Computed values

Compound & Space group & Theory & Formation energy from the elements [eV atom⁻¹] \\
\hline
Ni(BrO3)2 & #4 & r2SCAN+U & -0.2 \\